Calculated properties

When rhombohedral In3GaAlN5 [R3m, #160] is calculated with vdW-DF3-opt2 (remark: doubtful: the gap is so narrow that the bands may be crossed or inverted), the computed lowest direct bandgap is 0.120 eV.

When orthorhombic GaAlN2 [Pmmn, #59] (-2% (100) biaxial strain) is calculated with PBEsol, the computed lowest direct bandgap is 2.354 eV.

When Ga4C3 [R-3m] is calculated with evGW0@PBEsol, the computed lowest direct bandgap is 2.080 eV.

We ran LC-ωPBE on trigonal InAl3PAs3 [P3m1, #156] and found that its computed lowest direct bandgap is 6.393 eV.

We ran PBE0 on CuSiSbS [R3m] and found that its computed lowest direct bandgap is 2.376 eV and its optical transition energy (median) is 5.207 eV.

We ran TASK on tetragonal AlBP2 [P-4m2, #115] and found that its computed lowest direct bandgap is 1.377 eV.

When rhombohedral CaLa2ZrO6 [R-3, #148] is calculated with HSE06, the computed lowest direct bandgap is 5.962 eV and the optical transition energy (median) is 10.18 eV.

When rhombohedral Sc3Al2N5 [R-3m, #166] (+2% (0001) biaxial strain) is calculated with WC, the computed lowest direct bandgap is 1.617 eV.

When orthorhombic BaYNaSe3 [Cmcm, #63] (in the BaYAgSe3 lattice) is calculated with evGW0@r2SCAN, the computed lowest direct bandgap is 3.068 eV.

When Yb2O2S [P-3m1] (at 12 GPa) is calculated with DD-PBE0 (remark: 4f levels left out), the computed lowest direct bandgap is 4.700 eV.

When a (100) slab of monoclinic PbSn4Se5 [C2/m, #12] (thickness t = 6.1 Å) is calculated with SG4 (remark: doubtful: the cells may differ in a second way, such as a distortion that only some of them made, so their differences needn't come from the stated change), the computed lowest direct bandgap is 0.693 eV.

We ran SCAN0 on MgZn3Se4 [Cm] and found that its computed lowest direct bandgap is 3.488 eV.

We ran r2SCAN on monoclinic YPb2SbO6 [C2/m, #12] (+4.5% [001]/[010] shear strain) and found that its computed lowest direct bandgap is 2.860 eV.

When tetragonal Tl2TeO4 [I4/mmm, #139] is calculated with LDA, the computed lowest direct bandgap is 1.764 eV.

We ran HSE12 on rhombohedral YGaCO [R-3m, #166] (in the YAlCO lattice) and found that its computed lowest direct bandgap is 2.905 eV.

We ran HSE06 on rhombohedral CaPbSe2 [R-3m, #166] and found that its computed lowest direct bandgap is 2.023 eV.